First-principles data

rhombohedral Sr₂Cu₂I (space group R3̄m, #166)
functional: r2SCAN
volume of the unit cell (hexagonal axes, Z = 3): 436.4 Å³

rhombohedral PBr₃Cl₁₄ (space group R3, #146)
functional: r2SCAN+D4
unit-cell volume (hexagonal axes, 54 atoms): 1527 Å³

Mg2GdAg (space group I4/mmm)
functional: HSE06
unit cell volume (Z = 2): 179.4 Å³

Ca3PbGa4O10 (space group P1)
functional: PBEsol
cell volume (Z = 1): 223.5 Å³
volume per atom: 12.42 Å³